NpMnSrO₅ (No. 2)
functional: r2SCAN+U
E_hull: 57 meV atom⁻¹
density: 6.29 g/cm^3
energy of formation including the spin-orbit interaction: -3.040 eV atom⁻¹

PbCl2-type thorium disulfide
functional: r2SCAN with spin–orbit coupling
bandgap (r2SCAN, SOC included): 1.35 eV

tetragonal La4310
functional: HSE06 hybrid DFT
max abs(m) in Ni atomic spheres: 1.42 μ_B

ZnSeO₃·H₂O (No. 14)
functional: r2SCAN+rVV10
Bader volume averaged over Zn sites: 8.9 Å^3
Bader volume averaged over H sites: 1.7 Å^3
Bader volume averaged over Se sites: 15.6 Å^3
Bader volume averaged over O sites: 14.3 Å^3

Pd₄Hf₃P₃ (100) surface (No. 62), terminated by HfP over Hf
functional: r2SCAN meta-GGA
work function: 3.91 eV

Lu₂SrS₂H₄ (No. 139), +1% uniaxial deformation along [100], cell otherwise fixed
functional: CHGNet 0.3.0 (machine-learned potential)
lowest zone-center optical phonon frequency (negative if imaginary): -127.0 1/cm

LiVRuSi (F-43m)
functional: HSE06 hybrid DFT
calculated minimum vertical gap between the valence and conduction bands: 1.47 eV
calculated energy gap including spin-orbit interaction: 0.98 eV

Al₄NiHf (No. 63)
functional: r2SCAN meta-GGA
plasma frequency: 3.33 eV
RMS Fermi velocity: 4.76 ×10⁵ m/s
interconnect figure of merit ρλ: 23.2 ×10⁻¹⁶ Ω m²
lowest plasma frequency ω_p: 3.23 eV
largest principal plasma frequency: 3.40 eV
resistivity scaling figure of merit ρλ for the best axis: 21.9 ×10⁻¹⁶ Ω m²

PdFeCsF₆ (No. 149)
functional: r2SCAN+U
V_zz at the Cs nucleus: -9.63 ×10²¹ V/m²
Cs-site field-gradient asymmetry parameter: 0.00
magnitude of the Cs quadrupole coupling constant: 0.799 MHz
max. NQR freq. (Cs): 0.171 MHz
V_zz at the Fe nucleus: 1.10 ×10²¹ V/m²
Fe-site field-gradient asymmetry parameter: 0.00

Be electrode on a-Al₂O₃
functional: r2SCAN with HSE06 band edges
remark: a learned potential made the glass; doubtful
barrier height Φ_Bp: 4.74 eV

YLaSb (No. 139)
functional: r2SCAN+rVV10
wavelength of the dip in R(λ): 610 nm
minimum reflectance of the dip: 32 %

Fe₅Sc₂SiB₂ (No. 55)
functional: r2SCAN meta-GGA
atomic volume: 11.4 Å³ per atom

TaCa₂O₄ (No. 139), P = 2 GPa
functional: HSE12
lowest zone-center optical phonon frequency (negative if imaginary): -47.34 1/cm

InHf₂Sb₃ (No. 115)
functional: r2SCAN meta-GGA
mean Bader charge on hafnium atoms: 1.45 e
mean Bader charge on indium atoms: -0.16 e
mean Bader charge on antimony atoms: -0.92 e

SnBr₂ (tin(II) bromide) (No. 176)
functional: HSE06 hybrid DFT
atomic volume: 36.2 Å³ per atom

Ga₂InZn₂ (No. 127)
functional: r2SCAN meta-GGA
V_zz at the Zn nucleus: -2.07 ×10²¹ V/m²
Zn-site field-gradient asymmetry parameter: 0.23
magnitude of the Zn quadrupole coupling constant: 6.11 MHz
max. NQR freq. (Zn): 1.81 MHz
V_zz at the In nucleus: -3.60 ×10²¹ V/m²
In-site field-gradient asymmetry parameter: 0.00

CsHgInCl6 (P312)
functional: r2SCAN meta-GGA
c33: 17.13 GPa
c44: 6.33 GPa
Poisson's ratio ν_H in the Hill approximation: 0.359
polycrystalline longitudinal sound velocity: 2.564 km s⁻¹
transverse sound velocity v_t of the polycrystalline aggregate: 1.202 km s⁻¹
Debye temperature from elastic constants: 123.7 K

Na2MgHfO4 (P2/m)
functional: r2SCAN meta-GGA
electron band mass: 1.20 mₑ

SbAsTe₃ (No. 62)
functional: r2SCAN+rVV10
ratio of bulk to shear moduli (K/G): 2.76
longitudinal elastic wave velocity (v_l): 2.56 km s⁻¹
shear-wave speed c_s: 1.26 km s⁻¹
mean sound velocity v_m: 1.42 km s⁻¹
T_D: 133 K
κ_ph,min: 0.28 W/mK

C₆H₁₅AgF₆N₃P (No. 2)
functional: r2SCAN+rVV10
ratio of bulk to shear moduli (K/G): 2.54
longitudinal elastic wave velocity (v_l): 3.54 km s⁻¹
shear-wave speed c_s: 1.80 km s⁻¹
mean sound velocity v_m: 2.01 km s⁻¹
T_D: 294 K
κ_ph,min: 0.95 W/mK

AlGa₂In₃N₆ (No. 156)
functional: HSE12s
calculated direct band gap: 1.365 eV

C15H10BF2N3O2 (P-1)
functional: HSE06 hybrid DFT
calculated VBM–CBM gap: 2.15 eV

AlGaNa₂O₄ (No. 82)
functional: MACE-MPA-0 (machine-learned potential)
lowest zone-center optical phonon frequency (negative if imaginary): 137.0 1/cm

In₄KBr₅ (No. 87)
functional: r2SCAN+rVV10
electron band mass: 0.39 mₑ